First-principles data

compound, symmetry, theory, remark, result
Ni2P, P-62m, PBE+D3, -, magnetic moment 0.00 μB/formula unit
ScAl, P4/mmm, DFT (r2SCAN), -, magnetic moment 0.00 μB/formula unit
Ba16TiSn7S32, P1, r2SCAN+rVV10, -, total spin moment 0.00 μB per formula unit
monoclinic BaSr2Zn2, C2/m, DFT (r2SCAN), -, total magnetic moment 0.22 μB per formula unit
tetragonal BiSbTh, I4/mmm, DFT (r2SCAN), -, magnetic moment 0.00 μB/formula unit
rhombohedral Ni4Ta3W2, R-3m, DFT (r2SCAN), -, magnetic moment per formula unit 0.00 μB
Co3MoN4, I-42m, DFT (r2SCAN), -, total magnetic moment per formula unit 0.00 μB
BaRu2O4, Pmmn, DFT (r2SCAN), the magnetic order is undecided, magnetic moment per formula unit 0.00 μB
pyrite-type zinc diselenide, -, r2SCAN+rVV10, -, net moment 0.00 μB/formula unit
hexagonal LaPRh, P63/mmc, DFT-PBE, -, magnetic moment per formula unit 0.00 μB
rhombohedral Cu2Fe7Sc3, R-3m, DFT (r2SCAN), -, net magnetic moment 14.58 μB per formula unit
monoclinic GeO4Rb2Sr, P21/m, DFT (r2SCAN), -, net moment per formula unit 0.00 μB
Y2O3, P63cm, DFT (r2SCAN), -, magnetic moment 0.00 μB/formula unit
orthorhombic CaLu2O4, Pnma, r2SCAN0, -, net magnetic moment 0.00 μB/formula unit
cubic Ba2InO6Ru, Fm-3m, PBEsol+SOC, not the ground state, total magnetic moment 2.98 μB/formula unit
tetragonal Co5P2Y2, P4/mmm, TM, another spin order may be lower, magnetic moment 1.07 μB/formula unit
tetragonal Al2AuCoIr2Ti2, P-4m2, DFT (r2SCAN), -, net magnetic moment 1.96 μB/formula unit
trigonal AgSmTe2, P-3m1, HSEsol, 4f moments left out, magnetic moment 0.00 μB per formula unit
BaMnP2S8, P-3, DFT (LDA), -, magnetic moment per formula unit 3.0 μB
tetragonal FeNb8Rh23, P4/mmm, DFT (r2SCAN), -, net moment 0.00 μB/formula unit
In7Ga24VN32, P-43m, r2SCANh, the magnetic order is undecided, total magnetic moment 2.00 μB/formula unit
monoclinic Co2Rh3Ru, C2/m, DFT-PBE, another spin order may be lower, net magnetisation 2.88 μB per formula unit
monoclinic Na3O6Os, P21, DFT (r2SCAN), the magnetic order is undecided, net moment 1.0 μB/formula unit
monoclinic C2Mn17Sc2, C2/m, DFT (r2SCAN), -, total spin moment 9.71 μB per formula unit